## HfZr2RhAu2Al3 (Amm2)
r2SCAN results
interband ε2 (3 eV): 12
interband ε2 (5 eV): 9.6

## ordered CuInSe₁.₅S₀.₅ (110) surface (C2, no. 5), top layer Cu, then Se, from the bulk band edges
r2SCAN results
surface electron affinity: 4.98 eV

## TlClO₃ (R3m, no. 160)
r2SCAN results
field gradient Vzz (Tl): 2.25 ×10²¹ V/m²
field gradient's asymmetry (Tl): 0.00
field gradient Vzz (Cl): -29.0 ×10²¹ V/m²
field gradient's asymmetry (Cl): 0.00
quadrupole coupling size (Cl): 57.3 MHz
highest NQR line (Cl): 28.7 MHz

## LiLa₃SiS₇ (P6₃, no. 173)
r2SCAN results
volume: 22.5 Å³ per atom

## AlBr₂I (P-1, no. 2)
r2SCAN+D3(BJ) results
volume: 37.7 Å³ per atom

## Mn3NiAl4 (Pmmm)
r2SCAN+SOC results
orbital moments (spins along b, Ni): 0.026 μB

## ordered K₁.₅Na₀.₅PaTe₃ (C2/m, no. 12)
r2SCAN+rVV10 results
mean Bader basin volume (K): 22.5 Å³
mean Bader basin volume (Na): 10.4 Å³
mean Bader basin volume (Pa): 23.6 Å³
mean Bader basin volume (Te): 52.0 Å³

## V₅CrRu₄ intermetallic (P4/mmm, no. 123)
r2SCAN results
log moment slope with log volume: 6.80
hydrostatic bulk modulus: 215 GPa

## Sr3VN3 (P63/m)
r2SCAN results
quadrupole coupling size (V): 16.2 MHz
highest NQR line (V): 3.47 MHz
field gradient Vzz (N): 2.80 ×10²¹ V/m²
field gradient's asymmetry (N): 0.76
quadrupole coupling size (N): 1.38 MHz
highest NQR line (N): 1.30 MHz

## WP₄O₁₂ (I-4, no. 82)
r2SCAN results
bulk modulus: 67 GPa

## C₃₀H₂₈N₂NiS₄ (P-1, no. 2)
r2SCAN+rVV10 results
electron density of states mass: 15 m_e
effective density of conduction states at 300 K: 1.5e+21 per cm³
distance to the next conduction band: 0.18 eV
hole mass: 43 m_e
hole density of states mass: 15 m_e
effective density of valence states at 300 K: 1.5e+21 per cm³

## SrMoO3(SeO3) (P-1)
r2SCAN results
elastic constant (C11): 94.1 GPa
elastic constant (C12): 46.2 GPa
elastic constant (C13): 28.0 GPa
elastic constant (C22): 172 GPa
elastic constant (C23): 33.1 GPa
elastic constant (C33): 75.8 GPa